PtSbTe (space group No. 198) by rev-vdW-DF2 -> volume of the conventional unit cell (Z = 4) 289.4 Å³, volume per atom 24.12 Å³
rock-salt AlAs by HSE06 -> volume of the conventional unit cell (Z = 4) 145.0 Å³, volume per atom 18.13 Å³
Ti2MnRu (space group No. 123) by SevenNet-l3i5 (machine-learned potential) -> volume of the conventional unit cell 56.63 Å³, number of atoms in the cell 4
Li2SO4·H2O (space group No. 4) by LDA -> volume of the conventional unit cell (Z = 2) 191.0 Å³, volume per atom 9.550 Å³
InBi (space group No. 129) by LDA -> volume of the conventional unit cell 114.5 Å³, number of formula units Z 2, volume per atom 28.62 Å³
LiSe (space group No. 71) by PET-MAD-S 1.6 (machine-learned potential) -> volume of the conventional unit cell 161.4 Å³, number of atoms in the cell 8, volume per atom 20.18 Å³
Nb2O5 (space group C2/m) by PBE -> volume of the conventional unit cell 256.0 Å³, number of formula units Z 2
Ga4Al4Se7S (space group No. 156) by rVV10 -> volume of the conventional unit cell 404.2 Å³, number of formula units Z 1
AlB2-type ScB2 (space group P6/mmm) by PET-OMATPES (a learned potential that was trained on r2SCAN), at its own relaxed structure and not DFT's -> volume of the conventional unit cell (Z = 1) 30.30 Å³
CoPd3Ge2Si2 (space group No. 6) by PBE -> volume of the conventional unit cell (8 atoms) 119.7 Å³
GdUO4 (space group No. 141) by PBE -> volume of the conventional unit cell (Z = 4) 313.9 Å³, volume per atom 13.08 Å³
Mg12ZnGa3 (space group P4/mmm) by r2SCAN -> volume of the conventional unit cell 319.7 Å³, number of formula units Z 1